RuPt [R-3m] by SevenNet-l3i5 (machine-learned potential) → volume of the unit cell (hexagonal axes) 178.0 Å³, number of atoms in the cell 12
monoclinic ScInGaAlAs4 [Pm, monoclinic] by DFT (r2SCAN) → volume of the unit cell 204.7 Å³, number of formula units Z 1, volume per atom 25.59 Å³
monoclinic Fe3Pt5Ni2 [P2/m, monoclinic] by BEEF-vdW → volume of the unit cell 140.0 Å³, number of atoms in the cell 10
rocksalt chromium nitride [Fm-3m, cubic] by B3LYP → volume of the unit cell (8 atoms) 73.20 Å³